DFT results

| Formula | Space group | System | Functional | Remark | Result |
|---|---|---|---|---|---|
| 4H-silicon carbide | #186 | (Nᵢ + S_C) complex | DFT-r2SCAN | N_i can rearrange into a lower defect | pair binding energy (positive = bound) for S_C•• + Nᵢ′ ⇌ (S_C-Nᵢ)• 1.14 eV; pair binding energy (positive = bound) for S_C× + Nᵢ′ ⇌ (S_C-Nᵢ)′ 0.81 eV |
| Si₂N₂O (disilicon dinitride oxide) | #36 | (V_O + F_O) complex | DFT-HSE06 | - | pair binding energy (positive = bound) for p-type limit, EF = Ev -0.90 eV; pair binding energy (positive = bound) for EF = Ev + Eg/2 0.02 eV; pair binding energy (positive = bound) for n-type limit, EF = Ec -0.49 eV |
| monoclinic ZrO2 | P21/c | Ga on Zr's site next to Ta on Zr's site | PBE0 | the host may rearrange around Ga_Zr–Ta_Zr(+2); the host may rearrange around Ga_Zr(+1) | pair binding energy (positive = bound) for Ga_Zr• + Ta_Zr• ⇌ (Ga_Zr-Ta_Zr)•• 0.02 eV |
| bixbyite yttrium oxide | - | (Oᵢ + Si_Y) complex | DFT-HSE06 | the host may rearrange around Si_Y–O_i(+3) | pair binding energy (positive = bound) for Fermi level at the host's own trapped hole's level 0.30 eV |